Co6PdNi (Pmm2) / LDA (VWN) (remark: another spin order may be lower) / total moment μ_tot 10.82 μB per formula unit
beta-V6Fe4Cu3O24 / r2SCAN+U / magnetic moment 0.00 μB/formula unit
Mn2TiRuO6 (R3) / DFT (r2SCAN) / magnetic moment 8.0 μB/formula unit
FeMnBiSrO6 (No. 146) / r2SCAN+U / total spin moment per formula unit 8.0 μB
SnFe2F6 (P42/mnm) / PBE+U / magnetic moment per formula unit 0.00 μB
Nb4AlO10 (No. 136) / DFT (r2SCAN) (remark: the magnetic order is undecided) / net moment 1.00 μB/formula unit
UReC2 (Pnma) / DFT (r2SCAN) / total spin moment 1.13 μB per formula unit
Cd2HfB (No. 164) / DFT (r2SCAN) / total spin moment 0.00 μB/formula unit
Co2Te3O10Se (No. 62) / r2SCAN+U / net magnetic moment 0.00 μB/formula unit
Nb2TeSeCl2 (P3m1) / r2SCAN+D4 / magnetic moment 0.00 μB per formula unit
Al5Cr (No. 189) / DFT (r2SCAN) (remark: another spin order may be lower) / total moment μ_tot 1.36 μB per formula unit
YRhB2O6 (No. 148) / r2SCAN+rVV10 / total magnetic moment 0.00 μB/formula unit
CrInTeO6 (No. 163) / r2SCAN+U+rVV10 / total moment μ_tot 0.00 μB per formula unit
Ho3Pd3GaGe2 (P-62m) / DFT-PBE (remark: 4f moments left out) / total spin moment per formula unit 0.00 μB
MnHgMg6O8 (No. 123) / r2SCAN+U / net moment per formula unit 0.00 μB
YSi5 (No. 115) / DFT (r2SCAN) / total magnetic moment 0.00 μB/formula unit
Hf2FeNaO6 (No. 38) / hybrid DFT (HSE06) (remark: not the ground state) / net moment per formula unit 5.0 μB
Al4InAgSe8 (No. 216) / DFT (r2SCAN) / magnetic moment per formula unit 0.00 μB
Ba2InBr5 (I4/mcm) / r2SCAN+rVV10 / total magnetic moment per formula unit 0.00 μB
Al4P6S18 (No. 5) / r2SCAN+rVV10 / total spin moment 0.00 μB per formula unit
Fe2SiO4 (Pnma) / r2SCAN+U / magnetic moment 0.00 μB per formula unit
Lu2Na3Cl9 (No. 1) / r2SCAN+rVV10 / magnetic moment per formula unit 0.00 μB
Mg2AgGeSe4 (No. 121) / r2SCAN+rVV10 / magnetic moment 0.7 μB per formula unit
PaFr2Po3 (No. 12) / r2SCAN+rVV10 / total magnetic moment per formula unit 0.00 μB
NbAgO4 (No. 11) / DFT (r2SCAN) / total spin moment 0.00 μB/formula unit
PtVS3Se (No. 156) / rVV10+SOC (remark: another spin order may be lower) / net magnetic moment 1.03 μB per formula unit
Cr2PuB6 (No. 71) / DFT (r2SCAN) / magnetic moment 0.00 μB/formula unit
Sn3Ir2Ni (No. 187) / DFT (r2SCAN) / magnetic moment 0.00 μB per formula unit
Cd2Li (No. 71) / DFT (r2SCAN) / magnetic moment 0.00 μB per formula unit
GaMnN2 (No. 122) / DFT (r2SCAN) (remark: the magnetic order is undecided) / total magnetization per formula unit 0.00 μ_B
CuNi2Mn (No. 139) / DFT-PBEsol (remark: other calculations of this phase find no net moment) / magnetic moment 3.83 μB per formula unit
C15 Co2Lu / DFT (r2SCAN) / total magnetic moment 2.21 μB/formula unit